[r2SCAN] Co5Ni2Rh2 (P-1): states at the Fermi level = 0.88 per eV per atom
[HSE06 with spin–orbit coupling] OsGe2 (C2/m), electrons: Seebeck coefficient at 300 K (doping 1e+18 per cm³) = -208 μV/K, Seebeck coefficient at 300 K (doping 1e+19 per cm³) = -334 μV/K, Seebeck coefficient at 300 K (doping 1e+20 per cm³) = -151 μV/K, Seebeck coefficient at 300 K (doping 1e+21 per cm³) = -41 μV/K
[r2SCAN] VMn4Ga (C2/m): shear modulus = 60.4 GPa, Young's modulus = 148 GPa, Poisson ratio = 0.23, density = 6.58 g/cm³, hydrostatic bulk modulus = 90.3 GPa, universal anisotropy index = 2.3
[r2SCAN+D3(BJ)] Nb2MoWSe8 (Pm), +1% (001) biaxial strain: reflectance at 589 nm = 35.53 %, refractive index at 589 nm = 3.813, extinction coefficient at 589 nm = 0.700, refractive index at 193 nm = 1.764, extinction coefficient at 193 nm = 2.253